Compound; Space group; Method; Result
LaCuAsP; I4/mmm; r2SCAN; "interband ε2 (3 eV) 16; interband ε2 (5 eV) 9.4"
SrNi4Sb2; R-3m, No. 166; r2SCAN; "interband ε2 (3 eV) 6.7; interband ε2 (5 eV) 8.0"
Y4RhSe3; Cmmm, No. 65; r2SCAN; "interband ε2 (3 eV) 7.0; interband ε2 (5 eV) 8.6"
Mg4In3Ga3; I-43d; r2SCAN; "interband ε2 (0.5 eV) 211; interband ε2 (0.75 eV) 102; interband ε2 (1 eV) 68; interband ε2 (1.25 eV) 66; interband ε2 (1.5 eV) 67; interband ε2 (2 eV) 30"